Simulation summary

Ta6PdSb (Pm-3) was studied in PBEsol, where its unit cell volume equals 140.2 Å³ and its number of formula units Z equals 1. Within PBEsol, Au4Ag4Sn (I4/mmm) is found to have a unit cell volume (Z = 2) of 314.0 Å³. Within r²SCAN, Ca2HgPb (Fm-3m) is found to have a volume of the conventional unit cell of 456.2 Å³, a number of atoms in the cell of 16 and a volume per atom of 28.51 Å³. KGaC (P63/mmc) was studied in PBEsol, where its unit cell volume equals 106.4 Å³ and its number of formula units Z equals 2. NbRu4Al (F-43m) was studied in MS-PBEl, where its unit cell volume (Z = 4) equals 362.3 Å³. TiW2TaSi4 (Pmm2) was studied in r²SCAN, where its volume of the unit cell (8 atoms) equals 120.5 Å³. Within r²SCAN, Heusler MnCoGa2 is found to have a unit cell volume of 206.6 Å³ and a number of formula units Z of 4. Ti4WC4N (R-3m) was studied in GFN1-xTB (tight binding), where its unit cell volume (hexagonal axes) equals 284.1 Å³, its number of atoms in the cell equals 30 and its volume per atom equals 9.472 Å³. Cr4Mo3 (C2/m) was studied in PET-OMat-S (machine-learned potential), where its conventional cell volume equals 188.8 Å³ and its number of formula units Z equals 2. Within r2SCAN+SOC, In3PAsSb (Cm) is found to have a unit cell volume (Z = 4) of 712.4 Å³. Within r2SCAN+D3(BJ), NbTi2Te6 (C2/m) is found to have a unit cell volume of 498.4 Å³, a number of atoms in the cell of 18 and a volume per atom of 27.69 Å³. Cu2HgGeTeS3 (Cm) was studied in PBEsol, where its unit cell volume (16 atoms) equals 344.6 Å³. ScZn2Ga (Cmcm) was studied in PET-OMat-S (machine-learned potential), where its unit cell volume equals 272.1 Å³ and its number of atoms in the cell equals 16. Within vdW-DF-cx, Sr2Cu2ZnO2S2 (I4/mmm) is found to have a unit cell volume of 280.4 Å³ and a number of formula units Z of 2. Within PET-OMat-S (machine-learned potential), Hg4Cr2As3I3 (Pm) is found to have a unit cell volume (Z = 1) of 398.7 Å³. Bi31CmO16Se32 (P4mm) was studied in r2SCAN+rVV10, where its volume of the conventional unit cell (80 atoms) equals 1909 Å³. MgCd2Sn3O6 (P3m1) was studied in MACE-MPA-0 (machine-learned potential), where its cell volume V (Z = 1) equals 204.4 Å³. Within r2SCAN+rVV10, PaCl4F (P-1) is found to have a cell volume V (12 atoms) of 324.1 Å³ and a volume per atom of 27.01 Å³. Within MS-B86bl, BaAlSiN3 (P21) is found to have a unit-cell volume of 154.9 Å³ and a number of atoms in the cell of 12. La4Au3Li (Pmm2) was studied in PBEsol, where its unit-cell volume (8 atoms) equals 213.9 Å³. Tl3Mo2F9 (R3m) was studied in r2SCAN+U, where its volume of the conventional unit cell (hexagonal axes, 42 atoms) equals 750.5 Å³. Within PET-MAD-S 1.6 (machine-learned potential), TaVC (P3m1) is found to have a cell volume of 37.11 Å³, a number of formula units Z of 1 and a volume per atom of 12.37 Å³. Within r2SCAN+U, Bi4CoAl7O18 (P2) is found to have a unit-cell volume (30 atoms) of 357.3 Å³ and a volume per atom of 11.91 Å³. Within r²SCAN, ZrAuZn2 (F-43m) is found to have a cell volume V of 270.8 Å³ and a number of atoms in the cell of 16. Na2BiPO6 (R-3) was studied in MACE-MPA-0 (machine-learned potential), where its volume of the conventional unit cell (hexagonal axes) equals 348.2 Å³, its number of atoms in the cell equals 30 and its volume per atom equals 11.61 Å³. Within PBE, Si2GeSn (R3m) is found to have a volume of the conventional unit cell (hexagonal axes, 12 atoms) of 299.5 Å³ and a volume per atom of 24.96 Å³. KLiCdSe2 (C2/m) was studied in HSE06, where its unit cell volume (20 atoms) equals 565.3 Å³. LiMn2F7 (C2/c) was studied in r2SCAN+U, where its unit cell volume (Z = 4) equals 457.2 Å³. Within optB88-vdW, BaSrRhGe (R3m) is found to have a cell volume V (hexagonal axes, 12 atoms) of 411.8 Å³ and a volume per atom of 34.32 Å³. Mn8Fe3NiAs4 (P-43m) was studied in PBEsol (remark: doubtful), where its cell volume V equals 181.4 Å³, its number of formula units Z equals 1 and its volume per atom equals 11.34 Å³. Co4NiSi10 (Immm) was studied in PBEsol, where its unit cell volume (Z = 2) equals 376.5 Å³. HfSnO4 (I41md) was studied in r²SCAN, where its volume of the conventional unit cell (Z = 4) equals 295.4 Å³.